{"compound": "PrThN2", "space_group": "P4/mmm", "method": "DFT-r2SCAN", "remark": "4f moments left out", "magnetic moment [μB per formula unit]": 0.00}
{"compound": "Bi2RuFeO6", "space_group": "Pmm2", "method": "DFT-PBEsol", "remark": "doubtful; another spin order may be lower", "magnetic moment [μB per formula unit]": 3.31}
{"compound": "Mg6Ti3C2O7", "space_group": "P-3m1", "method": "DFT-r2SCAN", "magnetic moment [μB per formula unit]": 0.00}
{"compound": "CsCuHfS3", "space_group": "P21/m", "method": "DFT-r2SCAN", "magnetic moment [μB per formula unit]": 0.00}
{"compound": "MnP-type iridium monosilicide", "method": "rVV10", "magnetic moment [μB per formula unit]": 0.00}
{"compound": "Ga2SiTe", "space_group": "P-4m2", "method": "DFT-r2SCAN", "magnetic moment [μB per formula unit]": 0.00}
{"compound": "PaCl3", "space_group": "Cmcm", "method": "r²SCAN+rVV10", "magnetic moment [μB per formula unit]": 0.00}
{"compound": "ThSiS4", "space_group": "I-42d", "method": "DFT-PBEsol", "magnetic moment [μB per formula unit]": 0.00}
{"compound": "Ca2PdI2", "space_group": "P-3m1", "method": "r²SCAN+rVV10", "magnetic moment [μB per formula unit]": 0.00}
{"compound": "LaSi3As5", "space_group": "P1", "method": "r²SCAN+rVV10", "magnetic moment [μB per formula unit]": 0.00}
{"compound": "Eu7O5(OH)4", "space_group": "R-3m", "method": "DFT-PBE", "magnetic moment [μB per formula unit]": 48.99}
{"compound": "RbCuBeTe2", "space_group": "I-4m2", "method": "r²SCAN+rVV10", "magnetic moment [μB per formula unit]": 0.00}